* ZnSiAs2(101) [I-42d] covered by Ag(110) [Fm-3m]: r2SCAN+rVV10 (remark: this method failed a lab check: work of separation) work of separation 1.04 J/m²
* SnTe(111) [Fm-3m] covered by InSe(0001) [P6_3/mmc]: r2SCAN+rVV10 work of separation 0.204 J/m², shortest distance across 3.27 Å, interface dipole -0.0333 eV